First-principles data

Crystal, Symmetry, System, Theory, "Splitting between majority- and minority-spin conduction band minima (r²SCAN+U+G0W0, SOC included) [eV]", "Energy of the lowest empty d state above the CBM (G0W0 on r2SCAN+U, with SOC) [eV]"
LiNi3O4, C2/m, start: r²SCAN+U, spin-polarised G0W0 from r²SCAN+U (with PBEsol+U's spin-orbit coupling added), 1.45, 0.00